Simulation summary

Co (No. 225), (111) face; r2SCAN meta-GGA; surface energy 2.41 J/m2 [lab value: Co (Fm-3m): mean surface energy 2.282 J/m² (high temperature, near melting point)]